Calculated properties

Compound  Functional  Remark  Ideal work of separation [J/m2]
HfSiO4(100) (I4_1/amd) with a LiGa(110) (Fd-3m) overlayer  r2SCAN+rVV10  this method failed a lab check: work of separation  1.05